Computed values

Ti3Co5Al4 (Pmm2) / DFT-LDA (remark: another spin order may be lower) / total magnetic moment 0.57 μB per formula unit
Mn2HfF12 (R-3) / r²SCAN+U (remark: the magnetic order is undecided) / magnetic moment 6.0 μB/formula unit
PrNiAs2 (P42/mmc) / DFT (PBEsol) (remark: 4f moments left out) / magnetic moment per formula unit 0.00 μB
Co2GaB (Pmm2) / r2SCAN meta-GGA / total magnetic moment 0.11 μB/formula unit
PtAu5In4 (P3m1) / DFT (PBE) / net moment 0.00 μB/formula unit
Fe2Rh2O5F3 (Amm2) / r²SCAN+U / total magnetic moment 0.79 μB/formula unit
Mn3Co3B4O12 (R3) / r2SCAN meta-GGA (remark: another spin order may be lower) / total magnetic moment per formula unit 6.01 μB
Sr3Al10Si2 (C2/m) / r2SCAN meta-GGA / net magnetisation 0.00 μB per formula unit
SrCaMnF6 (P312) / r²SCAN+U / magnetic moment 5.00 μB per formula unit
double perovskite Sr2CdTeO6 / r2SCAN meta-GGA / total magnetic moment 0.00 μB per formula unit
NaPbVCl6 (P312) / r²SCAN+U+rVV10 / net magnetisation 0.00 μB per formula unit
CdSn3Cu2O6 (P4mm) / r²SCAN+rVV10 / magnetic moment per formula unit 0.39 μB
MnFe4Co2Pd (P42/mmc) / DFT (PBEsol) (remark: another spin order may be lower) / total magnetic moment 16.73 μB/formula unit
NiGaGe2O6 (R3) / DFT (PBEsol) (remark: another spin order may be lower) / total spin moment 1.53 μB/formula unit
VCoP2 (P-3m1) / r2SCAN meta-GGA / magnetic moment per formula unit 0.00 μB
Ca2GaPbN (P21/m) / r2SCAN meta-GGA / magnetic moment 0.00 μB/formula unit